## RbScS2 in P-3m1
PET-OMAD-S (machine-learned potential) results
volume of the unit cell (Z = 1): 94.92 Å³
volume per atom: 23.73 Å³

## TiPd3Zn2 in P4/mmm
SevenNet-l3i5 (machine-learned potential) results
volume of the unit cell (Z = 1): 90.16 Å³
volume per atom: 15.03 Å³

## VMnB2 in Amm2
r²SCAN results
volume of the unit cell (8 atoms): 70.32 Å³

## Al2B4As5P in Cm
GGA-PBEsol results
remark: doubtful: it relaxed to a cell whose proportions differ from the given one's by over 8%
volume of the unit cell: 384.0 Å³
number of atoms in the cell: 24

## YMn6Co6 in Immm
r²SCAN results
volume of the unit cell: 351.0 Å³
number of formula units Z: 2

## C6H5FN2 in P-1
rVV10 results
volume of the unit cell: 281.0 Å³
number of formula units Z: 2

## TaO in Fm-3m
GGA-PBEsol results
volume of the unit cell (Z = 4): 87.97 Å³

## SrCdCu4O6 in Pmm2
GGA-PBEsol results
volume of the unit cell (12 atoms): 149.3 Å³
volume per atom: 12.44 Å³

## HfSnPtS6 in P312
rVV10 results
volume of the unit cell: 203.1 Å³
number of atoms in the cell: 9

## Li2InAsS4 in I-42m
GGA-PBEsol results
volume of the unit cell: 330.3 Å³
number of formula units Z: 2

## In2GaAlP4 in Cm
PET-MAD-S 1.6 (machine-learned potential) results
volume of the unit cell: 366.2 Å³
number of formula units Z: 2

## Ba2HfRuSiO3 in P4/nmm
r²SCAN results
volume of the unit cell (Z = 2): 287.4 Å³

## Be2SnSiSb3As in P1
HSE results
volume of the unit cell (8 atoms): 196.5 Å³
volume per atom: 24.56 Å³

## CuHgAlSe3 in Cm
GGA-PBEsol results
volume of the unit cell: 282.8 Å³
number of formula units Z: 2

## Sb4N6Se in Pnnm
SevenNet-0 (machine-learned potential) results
volume of the unit cell: 468.8 Å³
number of formula units Z: 2

## CsGeTeS2 in P1
r²SCAN results
volume of the unit cell (Z = 2): 361.0 Å³
volume per atom: 36.10 Å³

## PdS in P42/mmc
SCAN results
volume of the unit cell (Z = 2): 74.47 Å³

## Pb5Ti6SnO18 in P4mm
r2SCAN+rVV10 results
volume of the unit cell: 384.3 Å³
number of atoms in the cell: 30

## YbScBi4O8I2 in I4/mmm
r²SCAN results
volume of the unit cell (32 atoms): 581.9 Å³
volume per atom: 18.19 Å³

## Ba3HfSn2O9 in P4/mmm
GGA-PBEsol results
volume of the unit cell (Z = 1): 211.6 Å³

## WS3 in P6/mmm
GFN1-xTB (tight binding) results
volume of the unit cell (Z = 3): 331.7 Å³

## K2NaIrF6 in I4/m
r²SCAN results
volume of the unit cell (20 atoms): 293.0 Å³

## Pt
GGA-PBE results
volume of the unit cell: 62.32 Å³
number of atoms in the cell: 4
volume per atom: 15.58 Å³

## W2IrPt in P4/mmm
PET-OMat-S (machine-learned potential) results
volume of the unit cell (4 atoms): 61.52 Å³